Compound	Symmetry	Method	Calculated band gap [eV]	experiment
MoNi2	C2/c	GGA-PBEsol	0.00	-
LaPdF6	Fm-3m	HSE	2.11	-
silver gallium sulfide	I4/mcm	HSE	0.98	AgGaS2 (chalcopyrite, I-42d): band gap 2.7 eV (298 K)
YAgOTe	R-3m	HSE	0.84	-